With hybrid DFT (HSE06), we obtain for Cu1 O4 Sr2 (space group I4/mmm) (at 8 GPa) a lowest optical phonon at the zone centre (negative if imaginary) of 136.2 cm⁻¹. Calculations on Ga5AlN3As3 (space group P3m1) with SevenNet-0 (machine-learned potential) yield a lowest optical phonon at the zone centre (negative if imaginary) of 32.34 cm⁻¹. Calculations on Co1 La1 O3 (space group Imma) (same cell size and shape as LaAlO₃) with DFT-PBEsol yield a lowest optical phonon at the zone centre (negative if imaginary) of 64.05 cm⁻¹. Calculations on Pt4Au (space group C2/m) with DFT (r2SCAN) yield a lowest optical phonon at the zone centre (negative if imaginary) of 30.66 cm⁻¹. Calculations on Nb1 O4 Y1 (space group P2/c) with DFT (r2SCAN) yield a lowest optical phonon at the zone centre (negative if imaginary) of 138.3 cm⁻¹, a mean lattice thermal conductivity at 300 K of 6.639 W/(m K) and a mean lattice thermal conductivity at 300 K with a single isotope of each element of 6.641 W/(m K). With DFT (r2SCAN), we obtain for Pb1 Sn1 Te2 (space group R3m) a lowest optical phonon at the zone centre (negative if imaginary) of 39.46 cm⁻¹. Calculations on Ag1 Bi1 Mg1 (space group C2/m) with MACE-MPA-0 (machine-learned potential) yield a lowest optical phonon at the zone centre (negative if imaginary) of 19.06 cm⁻¹. Calculations on As1 Au1 O5 Zr1 (space group C2/c) with DFT (r2SCAN) yield a lowest optical phonon at the zone centre (negative if imaginary) of -137.7 cm⁻¹, a mean electronic relative permittivity of 4.203 and a long-wavelength refractive index (mean over directions) of 2.050. Calculations on In1 Ti3 Zn2 (space group P4/mmm) with MACE-MPA-0 (machine-learned potential) yield a lowest optical phonon at the zone centre (negative if imaginary) of 83.33 cm⁻¹. With DFT-PBEsol, we obtain for S3 Se1 Te1 Zn5 (space group R3m) ((101̄0) plane strained biaxially by +3%) a lowest optical phonon at the zone centre (negative if imaginary) of 35.66 cm⁻¹. Calculations on B1 Re1 (space group Pnma) with hybrid DFT (HSE06) yield a lowest optical phonon at the zone centre (negative if imaginary) of 91.79 cm⁻¹. Calculations on O2 Si1 (space group I4₁/amd) with DFT (r2SCAN) yield a lowest optical phonon at the zone centre (negative if imaginary) of -30.33 cm⁻¹, a mean electronic relative permittivity of 1.819, a long-wavelength refractive index (mean over directions) of 1.349 and a birefringence (extraordinary less ordinary index) of -0.002. Measurements on O2 Si1 (amorphous) find an electronic permittivity of 2.13 and a refractive index of 1.458 (fibre core). Measurements on O2 Si1 (quartz (amethyst), P3121) find a size of the birefringence of 0.009 (single crystal). Calculations on SrCaZnGa (space group F-43m) with SevenNet-0 (machine-learned potential) yield a lowest optical phonon at the zone centre (negative if imaginary) of 50.16 cm⁻¹. With MACE-MPA-0 (machine-learned potential), we obtain for Au1 In2 La1 O6 (space group P1̄) a lowest optical phonon at the zone centre (negative if imaginary) of 86.10 cm⁻¹. With DFT-PBEsol, we obtain for Hg4 Se3 Te1 (space group Cm) a lowest optical phonon at the zone centre (negative if imaginary) of 16.29 cm⁻¹. Calculations on C3 Ge4 Sn1 (space group P3m1) with GFN1-xTB (tight binding) yield a lowest optical phonon at the zone centre (negative if imaginary) of 32.99 cm⁻¹. With DFT (r2SCAN), we obtain for O2 Sr1 Zn1 (space group Pnma) a lowest optical phonon at the zone centre (negative if imaginary) of 42.14 cm⁻¹, a mean electronic relative permittivity of 3.879 and a long-wavelength refractive index (mean over directions) of 1.970. Calculations on Ba1 Cu1 Se3 Y1 (space group P2₁/m) with DFT (r2SCAN) yield a lowest optical phonon at the zone centre (negative if imaginary) of 47.99 cm⁻¹, a mean lattice thermal conductivity at 300 K of 1.392 W/(m K) and a mean lattice thermal conductivity at 300 K with a single isotope of each element of 1.399 W/(m K). With DFT-PBEsol, we obtain for Pd7Cu4In (space group P-1) a lowest optical phonon at the zone centre (negative if imaginary) of 71.61 cm⁻¹. Calculations on Al2Ni3As (space group R-3m) with MACE-MPA-0 (machine-learned potential) yield a lowest optical phonon at the zone centre (negative if imaginary) of -111.4 cm⁻¹. With MACE-MPA-0 (machine-learned potential), we obtain for Fe1 Pd1 Pt4 (space group P4/mmm) a lowest optical phonon at the zone centre (negative if imaginary) of 55.98 cm⁻¹. With DFT-PBEsol, we obtain for N2 O1 Ti2 (space group I4/mmm) (same cell size and shape as Zr₂N₂O) a lowest optical phonon at the zone centre (negative if imaginary) of -190.2 cm⁻¹. Calculations on Au5 Ba2 S6 Y1 (space group C2/m) with PET-MAD-S 1.6 (machine-learned potential) yield a lowest optical phonon at the zone centre (negative if imaginary) of -57.72 cm⁻¹. With SevenNet-0+D3(BJ) (machine-learned potential), we obtain for Li2 S2 Sr1 (space group I4₁/amd) a lowest optical phonon at the zone centre (negative if imaginary) of -133.3 cm⁻¹. Calculations on Ni1 Ru1 V1 (space group P6̄m2) with DFT-PBEsol yield a lowest optical phonon at the zone centre (negative if imaginary) of -129.1 cm⁻¹. With r²SCAN+D4, we obtain for Au1 I1 S2 (space group C222₁) a lowest optical phonon at the zone centre (negative if imaginary) of 26.45 cm⁻¹. With DFT-PBEsol, we obtain for In4AlPAs4 (space group Imm2) (+3% uniaxial strain along [100]) a lowest optical phonon at the zone centre (negative if imaginary) of 44.74 cm⁻¹. With DFT-PBEsol, we obtain for Pt4NiAl2Si3 (space group Amm2) a lowest optical phonon at the zone centre (negative if imaginary) of -51.60 cm⁻¹. Calculations on Al1 N7 Sc5 Y1 (space group R3m) (-1% [11̄00] uniaxial strain) with DFT-PBEsol yield a lowest optical phonon at the zone centre (negative if imaginary) of 86.78 cm⁻¹. With hybrid DFT (HSE06), we obtain for Mo2 Ti1 (space group Cmmm) (same cell size and shape as TiNb₂) a lowest optical phonon at the zone centre (negative if imaginary) of 103.3 cm⁻¹. Calculations on Cd2Zn2S3Te (space group R3m) (-1% biaxial strain in the (0001) plane) with DFT (r2SCAN) yield a lowest optical phonon at the zone centre (negative if imaginary) of 21.89 cm⁻¹. Calculations on Nb1 Pt3 (space group Pm3̄m) (same cell size and shape as NbCo₃) with hybrid DFT (HSE06) yield a lowest optical phonon at the zone centre (negative if imaginary) of 208.7 cm⁻¹.